Calculated properties

* tetragonal Ni2Pt3Fe5 (P4/mmm): PBEsol conventional cell volume 124.3 Å³, number of formula units Z 1
* rhombohedral Hg2Cd3SeTe4 (R3m): Stillinger-Weber (force field) volume of the conventional unit cell (hexagonal axes, 30 atoms) 977.4 Å³
* zinc-blende magnesium telluride: r²SCAN+rVV10 unit cell volume 267.1 Å³, number of atoms in the cell 8
* weberite strontium pyroantimonate: r²SCAN+U unit cell volume (Z = 4) 600.2 Å³
* monoclinic CuMgKS2 (P2/c): SevenNet-0 (machine-learned potential) conventional cell volume (Z = 2) 240.9 Å³
* tetragonal AlFeLa2O6 (P4/mmm): LDA unit cell volume 106.0 Å³, number of formula units Z 1, volume per atom 10.60 Å³
* orthorhombic Sn2Rh3La3Sb (Amm2): PBE unit cell volume 423.9 Å³, number of formula units Z 2
* rhombohedral ZnKRb3P2 (R3m): PBEsol conventional cell volume (hexagonal axes, 21 atoms) 760.1 Å³
* hexagonal Mo6BaKSe6 (P-6): optPBE-vdW unit cell volume 324.7 Å³, number of formula units Z 1
* HfNb2WP4 (Pmm2): PET-OMat-S (machine-learned potential) cell volume 129.4 Å³, number of formula units Z 1
* tetragonal TiCs2Br4Cl2 (I4/mmm): PET-OMAD-S+D3(BJ) (machine-learned potential) volume of the unit cell (Z = 2) 526.1 Å³
* triclinic PuPbLi2Br8 (P-1): r²SCAN+rVV10 volume of the unit cell (12 atoms) 373.8 Å³, volume per atom 31.15 Å³